Calculated properties

Within vdW-DF2, Ba3Er2P4S16 in Pbcn is found to have a volume of the conventional unit cell of 2687 Å³ and a number of atoms in the cell of 100.

Re6RuCN2 in P-6m2 was studied in DFT-r2SCAN, where its unit cell volume equals 116.8 Å³ and its number of atoms in the cell equals 10.

Within DFT-r2SCAN, Sn2S3Te in C2 is found to have a unit cell volume of 387.0 Å³ and a number of formula units Z of 2.

orthorhombic GeS2 in Fdd2 was studied in optB86b-vdW, where its volume of the conventional unit cell (Z = 24) equals 1827 Å³.

Within DFT-r2SCAN, the chromium titanium nitride CrTi2N3 in P4/nmm is found to have a volume of the conventional unit cell of 111.6 Å³ and a number of formula units Z of 2.

ZnCu2SiTe3S in Pc was studied in PBEsol+D3(BJ), where its cell volume V equals 365.2 Å³ and its number of atoms in the cell equals 16.

Within DFT (LDA), Ga2TeS in R-3m is found to have a volume of the conventional unit cell (hexagonal axes) of 249.7 Å³, a number of formula units Z of 3 and a volume per atom of 20.81 Å³.

Ni(OH)F in Pmn21 was studied in PBE+U, where its volume of the unit cell equals 72.88 Å³ and its number of atoms in the cell equals 8.

Within r2SCAN+rVV10, HfNF in Fmmm is found to have a unit cell volume of 317.5 Å³ and a number of formula units Z of 8.

the barium zinc oxide BaZnO2 in P3_121 was studied in HSEsol, where its unit cell volume equals 195.5 Å³ and its number of atoms in the cell equals 12.

TlAcSe2 in Fm-3m was studied in optB86b-vdW, where its unit cell volume (Z = 4) equals 439.2 Å³ and its volume per atom equals 27.45 Å³.

Within DFT-r2SCAN, Ir8Zn4GaSi3 in P4/mmm is found to have a cell volume (Z = 1) of 212.6 Å³.